DFT results

We ran PBEsol on La3Bi2Te (space group Immm) and found that its unit-cell volume (12 atoms) is 412.8 Å³ and its volume per atom is 34.40 Å³.
We ran r²SCAN on hexagonal Ag3Hg (space group No. 194) and found that its cell volume is 146.3 Å³ and its number of atoms in the cell is 8.